Compound  Symmetry  Theory  Remark  Result
orthorhombic intermetallic CoNi₂  No. 63  DFT (r2SCAN)  -  heat of formation 0.00 eV atom⁻¹
BaAu2Ge2  I4/mmm  DFT (r2SCAN)  -  heat of formation -0.49 eV atom⁻¹
triclinic Cr₄OF₁₁  No. 1  r2SCAN+U and HSE06  signs depend on the cell's orientation  piezoelectric coefficient d21 0.3 pC/N; piezoelectric coefficient d22 -0.2 pC/N; piezoelectric coefficient d23 -0.2 pC/N; piezoelectric coefficient d24 -0.4 pC/N; piezoelectric coefficient d25 0.3 pC/N; piezoelectric coefficient d26 -0.3 pC/N
tetragonal intermetallic La₅Mg₂Sn  No. 139  DFT (r2SCAN)  -  lanthanum 5d occupation number per atom 2.5; band center ε_5d − EF of occupied La states -1.12 eV; lanthanum 4f occupation number per atom 0.1; band center ε_4f − EF of occupied La states -0.72 eV; tin 5s occupation number per atom 1.4; band center ε_5s − EF of occupied Sn states -6.98 eV